crystal	space group	case	method	cell volume per atom [Å³/atom]
MgMn₃Br₈	R-3m	-	r2SCAN+U+rVV10	27
CsTlIn₂ICl₃	Cm	-	GGA-PBEsol	34
Ta2NbTe6	C2/m	-	r2SCAN+rVV10	27
Sb₆TeSe₃	Pm	(100) in-plane biaxial strain of +3.6%	r²SCAN	31
Hf₃CO₂	I4/mmm	-	SevenNet-l3i5 (machine-learned potential)	13
LaCoNiGe₂	I-4m2	-	r²SCAN	17
In₂Al₃Sb₅	R-3m	-	r²SCAN	25
Nb₅Se₄	I4/m	-	r²SCAN	19
SnGeSi₂O₈	Cmm2	-	GGA-PBEsol	9
AlBN2	P21/m	-	r2SCAN+D3(BJ)	11
La2Ni4IrSn3	P-4m2	-	r²SCAN	19
NASICON-type SrTi₄(PO₄)₆	-	-	r²SCAN	13
ThCu₂In	P6₃/mmc	-	r²SCAN	20
LiAu₄F₅	I4	-	r2SCAN+rVV10	13
Ga₃AlNAs₃	Pm	-	r2SCAN+D4	19
In₄GaP₂Sb₃	R3m	(0001) in-plane biaxial strain of +1%	HSE	30
CdHg₃S₄	Pc	-	PET-OMAD-S (machine-learned potential)	25
CaHf₅Pd	P2/m	-	r²SCAN	22
Ti₈C₃N₄	P4₃32	-	r2SCAN+rVV10	10
Al₅As₂P₃	R3m	(0001) in-plane biaxial strain of +1.5%	r²SCAN	22
FrCu₂Cl₃	Cmcm	-	r2SCAN+rVV10	25
C₂MgN₂Se₂	P2₁/c	-	HSE06+D3	21
MnTi₃Cl₈	P-3m1	-	r2SCAN+U+rVV10	23
BaB2SnO6	R-3	-1.5% biaxial strain in the (0001) plane	PET-OMAD-S (machine-learned potential)	13
Nb3Mo3Ni2	P4mm	-	HSE	15
V₆AgSe₈	R-3	-	LDA	18
K₂PdS₂	Immm	-	HSE	24
Hg₂BiSbAs₂	Pm	1/1 superlattice	PET-OMAD-S (machine-learned potential)	27
Cd₂SiGeP₂Bi₂	C2	-	r²SCAN	27
Zr₄N	Cmce	-	PET-OMat-S (machine-learned potential)	19
LaCoSi	I4₁md	-	HSE	20
In₄GaO₆(PO₄)	P-1	-	r²SCAN	13